Computed values

At the r²SCAN level, TiSn(PO₄)₂ (P2₁/m) shows a vibrational entropy (50 K) of 18 J/(mol K), a vibrational entropy (100 K) of 55 J/(mol K), a vibrational entropy (200 K) of 136 J/(mol K), a vibrational entropy (298 K) of 205 J/(mol K), a vibrational entropy (600 K) of 367 J/(mol K) and a vibrational entropy (1000 K) of 506 J/(mol K).
At the PBEsol+DMFT level, Hf₄VSSe₉ (P3m1) (on the lattice of Hf4ZrSSe9) shows an electronic heat capacity coefficient γ of 86.55 mJ/(mol K²).
According to r²SCAN, ScNiPtZn (I-4m2) has an energy above hull of 52 meV/atom, a cohesive energy of 4.69 eV/atom, a states at Fermi level of 0.33 per eV per atom, an unenhanced Sommerfeld coefficient of 3.12 mJ/(mol K²), a density of 10.35 g/cm³ and a formation energy with spin-orbit coupling of -0.723 eV/atom.
According to PBEsol+DMFT, BaLaNb₂O₆ (P4/mmm) has an electronic heat capacity coefficient γ of 12.96 mJ/(mol K²).